Calculated properties

[r²SCAN+rVV10] Y₅Sb₄Se (space group I4/mmm, No. 139): 450 nm reflectance = 37 %, 550 nm reflectance = 37 %, 633 nm reflectance = 38 %, 650 nm reflectance = 37 %
[r²SCAN] Pu₃MnNa₃S₈ (space group R3̄m, No. 166): net magnetization = 1.2 μB/atom
[r²SCAN] IrSn (space group P-3m1), Pt substituting for Ir, 1 in 18: near-Fermi-level density of states (DOS, window half-width ≈ 0.4 eV) = 0.388 states/eV per atom
[r²SCAN] ZrNiBi (space group F-43m): phonon energy ħω below which 50% of the resistivity ρ(77 K) arises = 9.0 meV
[r²SCAN+rVV10 with HSE06 band edges] orthorhombic ScSi(001) on top of hexagonal AlN(101̄0) (remark: this method failed a lab check: a barrier's change between two metals on one substrate): n-SBH = 2.12 eV, p-SBH = 3.53 eV
[r²SCAN+U and HSE06] Ti₃V₂WP₆O₂₄ (space group R3, No. 146): static dielectric constant = 9
[PET-OMAD-S (machine-learned potential)] CdMg₄SSe₄ (space group Imm2, No. 44): VRH shear modulus G = 12.72 GPa, modulus of elasticity (Hill average) = 35.01 GPa, Poisson's ratio ν_H in the Hill approximation = 0.377, aggregate compressional wave velocity V_P = 4.230 km/s, transverse elastic wave velocity in the polycrystal = 1.882 km/s, θ_D from the mean sound velocity = 214.0 K
[GGA-PBEsol] Ga₃BeTa₂Zr₃ (space group P6₃/mcm, No. 193): heat of formation = -0.4 eV/atom
[r²SCAN] In₂MgSc₅ (space group Amm2, No. 38): DOS at the Fermi level = 0.75 per eV per atom
[HISS] β-zirconium monosilicide (space group Cmcm, No. 63), +2.4% axial strain along [010] at fixed cross-section: lowest zone-center optical phonon frequency (negative if imaginary) = 162.8 1/cm
[r²SCAN] Re₂B (space group P6₃/mmc, No. 194), (101̄0) facet: surface energy per unit area = 3.2 J/m^2
[r²SCAN+rVV10 with HSE06 band edges] In₂Ca₃As₄ (space group Pnnm, No. 58), native As interstitial (Asᵢ) (remark: further charges may be stable): zero-phonon line for electron capture in charge state +1 = 0.48 eV, structural relaxation energy after a defect of charge +1 captures an electron = 0.43 eV, average phonon energy ⟨ħω⟩ for electron trapping at a defect of charge +1 = 15 meV, lower limit of the Huang-Rhys parameter for electron capture at q = +1 = 27.9, classical barrier for nonradiative electron capture in the +1 charge state = 0.00 eV
[r²SCAN] Ni₄TiZrHfAs₃P (space group Pm, No. 6): heat of formation = -0.9 eV/atom
[HSE] PdFeO₄ (space group I4₁md, No. 109): theoretical E_g (one spin channel) = 1.67 eV
[r²SCAN+rVV10] Ba2GdCl7 (space group P21/c), 155Gd Mössbauer spectrum: Gd IS (vs. SmPd₃ source) = 0.57 mm/s, Gd quadrupole coupling constant = -3.14 mm/s, main component V_zz of the EFG tensor at Gd = -7.14 ×10²¹ V/m², (V_xx − V_yy)/V_zz at the Gd site = 0.75
[r²SCAN+U] Mn₂O₄B (space group P2₁/c, No. 14), (121̄) facet, outermost layer O, subsurface O, O and 2 O: out-of-plane displacement of outer oxygen atoms (positive away from the slab centre) = -0.44 Å
[r²SCAN] Ba3H5I (space group Cmcm): energy above the ground-state hull = 11 meV/atom, cohesive energy of the solid = 3.02 eV/atom, D_calc = 4.57 g/cc, spin-orbit-corrected formation energy per atom = -0.903 eV/atom
[r²SCAN+D3(BJ)] BiSb₃Se₂Te₄ (space group R3m, No. 160): lowest zone-center optical phonon frequency (negative if imaginary) = 15.82 1/cm
[r²SCAN] CdPdTi (space group P4/nmm, No. 129): width of the photon-energy range with hyperbolic dispersion = 0.00 eV, mean imaginary dielectric constant ε₂ due to interband transitions at wavelengths of 800 to 2500 nm = 36
[r²SCAN+rVV10] PdTlTe (space group C2/m, No. 12): width of the photon-energy range with hyperbolic dispersion = 0.04 eV, mean imaginary dielectric constant ε₂ due to interband transitions at wavelengths of 800 to 2500 nm = 15
[r²SCAN] PuB₄O₈ (space group C2/c, No. 15): effective density of states in the valence band at 300 K = 6.6e+20 cm^-3, valence-band separation E_v1 − E_v2 within the VBM spin channel = 0.02 eV, energy offset to the valence-band maximum of the other spin channel = 0.29 eV
[r²SCAN] pyrite-type CdS2 (space group Pa-3), at 300 K: frequency at 50% cumulative lattice thermal conductivity for 100 nm grains = 54 1/cm, frequency at 90% cumulative lattice thermal conductivity for 100 nm grains = 144 1/cm
[HSE] h-boron nitride, interstitial As (Asᵢ): E_ZPL (hole capture, initial charge -1) = 3.15 eV, reorganization energy for hole capture by the q = -1 defect = 0.69 eV, average vibrational quantum for hole capture by a center of charge -1 = 99 meV, lower bound on the Huang–Rhys factor S for hole capture in charge state -1 = 7.0, classical NMP hole-capture barrier (initial charge state -1) = 2.20 eV, vertical emission energy for radiative hole capture by the -1 state = 2.46 eV
[r²SCAN+rVV10] TlK₃Te₂ (space group Ibam, No. 72): atomic volume = 39 Å^3/atom
[PET-OMat-S (machine-learned potential)] HfTiAsP (space group P-3m1), Pb substituting for As, 1 in 8: ΔE_sub = 2.4 eV
[HSE] Zn₃CaSe₄ (space group Pm, No. 6) (remark: doubtful: it includes the strain energy of another functional's geometry): heat of formation = -1.1 eV/atom
[r²SCAN+rVV10] barium trisulfide (space group Aea2, No. 41): K_0 = 32 GPa
[r²SCAN+rVV10] Tl₂GeCl₄F₂ (space group C2/m, No. 12): heat of formation = -1.6 eV/atom
[r²SCAN] ScGa7N8 (space group Cm) (remark: signs depend on the cell's orientation): clamped-ion electro-optic coefficient r42 = -0.38 pm/V, clamped-ion electro-optic coefficient r23 = -0.38 pm/V, clamped-ion electro-optic coefficient r33 = 0.35 pm/V, clamped-ion electro-optic coefficient r53 = 0.61 pm/V, clamped-ion electro-optic coefficient r62 = 0.58 pm/V, clamped-ion electro-optic coefficient r31 = 0.63 pm/V
[r²SCAN with hybrid band edges] a-Mg₀.₈Y₀.₂O₁.₁–4H-SiC interface (remark: a learned potential made the glass): VBO (semiconductor − the insulator) = 2.494 eV
[r²SCAN+rVV10 shifted to the HSE06 gap] 0D cesium antimony iodide: n(E ⊥ c) at 589 nm = 2.57, refractive index along the c axis at 589 nm = 2.56
[r²SCAN] Cu₂IrY₂ (space group C2/c, No. 15): orbital-resolved DOS at E_F for Y 4d (eV⁻¹ per Y atom) = 0.64, orbital-resolved DOS at E_F for Ir 5d (eV⁻¹ per Ir atom) = 0.26, orbital-resolved DOS at E_F for Cu 3d (eV⁻¹ per Cu atom) = 0.063